{"formula": "C₂₀H₅₆Br", "sg": "C2", "case": "wavelength: 633, thickness: 10", "xc": "r²SCAN", "a* (+ red, − green)": 19, "b* value": 34, "chroma in the L*a*b* color space": 39, "solar absorptance of a flat surface [%]": 76, "daylight transmittance at a film thickness of 10 nm [%]": 99, "width of the photon-energy interval showing hyperbolic behaviour [eV]": 1.70}